DFT results

formula  symmetry  theory  result
Zn2CdHgTeSe3  Cm  HSE06  unit-cell volume 439.5 Å³; number of formula units Z 2
As2Ga3N  P3m1  LDA  unit cell volume 110.2 Å³; number of formula units Z 1
Sr3Zr2O7  I4/mmm  PBEsol  cell volume V (24 atoms) 354.9 Å³; volume per atom 14.79 Å³
LaNi  Cmcm  r²SCAN  cell volume V (Z = 4) 182.2 Å³; volume per atom 22.77 Å³
CaRuO3  Cmcm  PBEsol  unit cell volume 218.2 Å³; number of formula units Z 4
Br8NbSi  C2/m  r²SCAN+rVV10  unit-cell volume (40 atoms) 1364 Å³
BaCaCu8Sb4  C2/m  r²SCAN  conventional cell volume 564.6 Å³; number of atoms in the cell 28
Al5FeGaY2  I4mm  PBEsol  unit cell volume (Z = 2) 319.5 Å³; volume per atom 17.75 Å³
Y2ScRh3Ni3In3  Imm2  PBEsol  unit cell volume (Z = 2) 399.5 Å³
Ag2Au3Sn  C2/m  PBEsol  conventional cell volume (12 atoms) 214.9 Å³
TlGe2PTe4  R3m  r²SCAN  volume of the conventional unit cell (hexagonal axes, 24 atoms) 691.9 Å³
AgLaO6V2  P4/mmm  MACE-MPA-0 (machine-learned potential)  unit-cell volume (Z = 1) 119.0 Å³
GaHO2  P2_13  PBE  unit cell volume (16 atoms) 125.2 Å³; volume per atom 7.824 Å³
AlAu6  R-3  PBEsol  conventional cell volume (hexagonal axes) 358.1 Å³; number of formula units Z 3
GaSn2Zr  I4/mmm  PET-OMAD-S (machine-learned potential)  conventional cell volume 166.1 Å³; number of atoms in the cell 8; volume per atom 20.77 Å³
TaAuGa2  P4/mmm  HSE06  unit cell volume (Z = 1) 64.85 Å³
Co3Fe2PtRe4  P4mm  PET-OMat-S (machine-learned potential)  cell volume (10 atoms) 130.4 Å³
O4ScY  P2_1/c  r²SCAN  unit-cell volume 281.0 Å³; number of formula units Z 4
BInPSb  Pmm2  PBE  volume of the conventional unit cell (Z = 1) 88.06 Å³
CdGeLi2  F-43m  r²SCAN  volume of the conventional unit cell (16 atoms) 267.0 Å³
InGaAlSb3  Cc  PET-OMat-S (machine-learned potential)  volume of the conventional unit cell (24 atoms) 770.3 Å³; volume per atom 32.10 Å³
AgHfPd3Zr  Imm2  rev-vdW-DF2  cell volume V 420.2 Å³; number of atoms in the cell 24
CeIn5Rh  P4/mmm  r²SCANh  cell volume 165.0 Å³; number of formula units Z 1
In2S3 (indium(III) sulfide)  Cc  PBEsol  conventional cell volume (20 atoms) 507.9 Å³; volume per atom 25.40 Å³